| Crystal | Symmetry | Theory | Result |
|---|---|---|---|
| Mo2Rh9Pd | P4/mmm | r2SCAN | width of hyperbolic range 0.00 eV; mean interband ε2 from 800 to 2500 nm 96 |
| Mg<sub>8</sub>Rh | I4/mmm | r2SCAN | reflectance (450 nm) 75 %; reflectance (550 nm) 75 %; reflectance (633 nm) 74 %; reflectance (650 nm) 74 % |
| NaAg<sub>5</sub>Cl<sub>8</sub> | I-4 | r2SCAN+rVV10 | interband ε2 (3 eV) 0.18; interband ε2 (5 eV) 1.3 |
| MgHf<sub>2</sub>Cu<sub>2</sub> | P4/mbm | r2SCAN | mean Bader basin volume (Mg) 6.4 Å³; mean Bader basin volume (Hf) 17.8 Å³; mean Bader basin volume (Cu) 22.8 Å³ |